Computed values

La2CuZn3Ga4 (P-4m2) by r²SCAN → magnitude of e²qQ/h at the Cu site 8.37 MHz, highest-frequency Cu NQR line 4.18 MHz
ordered Sc0.75Ga0.25N (I4/mmm, no. 139), external pressure of 5 GPa by PET-OMat-S+D3(BJ) (machine-learned potential) (remark: without LO-TO splitting) → ω_max(Γ) 593 cm⁻¹
ZrO2 (P42/nmc), Ru on Zr's site, in the growth that favours it most by r²SCAN with HSE06 band edges (remark: further charges may be stable) → formation energy in the -4 charge state with the Fermi level at the valence band maximum 17.68 eV
dimanganese nitride (P6_3/mmc, no. 194), external pressure of 4 GPa by GGA-PBEsol → frequency of the lowest Γ-point optical mode (negative values denote imaginary frequencies) 170.5 cm⁻¹